formula  symmetry  system  theory  E_ads(N₂, molecular) (MLIP energies and geometries) [eV]
Mn₅GeB₂  #140  (001) facet  PET-MAD  -2.15